Simulation summary

With PBEsol, we obtain for cubic BeO2 (Pa-3) (+1% biaxial strain in the (001) plane) a minimum optical phonon frequency ω_min at the Γ point (imaginary modes negative) of 324.4 cm^-1, a relative permittivity ε_r (electronic contribution, averaged over directions) of 3.805 and an orientationally averaged refractive index in the long-wavelength limit of 1.951.
Calculations on HfSbSe4 (C2/m) with r2SCAN+rVV10 yield a resistivity–mean free path product along the worst axis of 94.5 ×10⁻¹⁶ Ω m².
With r2SCAN+rVV10, we obtain for orthorhombic K2Th2S5 (Cmce) a c-axis electron effective mass of 0.56 mₑ, a m_e*[010] of 0.56 mₑ and an electron effective mass along a of 9.9 mₑ.
With r2SCAN+U shifted to the HSE06 gap, we obtain for monoclinic TiTaO4 (P21/c) a refractive index extrapolated to infinite wavelength of 2.26, a high-frequency relative permittivity of 5.12, a static electronic birefringence of 0.142, a birefringence (λ = 589 nm) of 0.224 and an energy at which direct absorption first reaches 1 per micrometre of 2.25 eV.
With r2SCAN+rVV10, we obtain for LaAu2Bi (P63/mmc) an ε″ (interband, 3 eV) of 14 and an ε″ (interband, 5 eV) of 7.3.
With HSE06, we obtain for LaMgPtGe2 (I-4m2) a minimum optical phonon frequency ω_min at the Γ point (imaginary modes negative) of 68.86 cm^-1.
Calculations on rhombohedral Zn3Al2S5Se (R3) (+2% biaxial strain in the (0001) plane) with HSE06 yield an absorption edge at α = 10 μm⁻¹ of 4.518 eV, a reflectivity at 589 nm of 15.04 %, an index of refraction at 589 nm of 2.267, an optical extinction coefficient at a wavelength of 589 nm of 0.000, an index of refraction at 193 nm of 2.910 and an optical extinction coefficient at a wavelength of 193 nm of 1.511.
With r2SCAN, we obtain for monoclinic NiSi3 (P21/m) a wavelength of the reflectance dip of 580 nm and a dip reflectance of 53 %.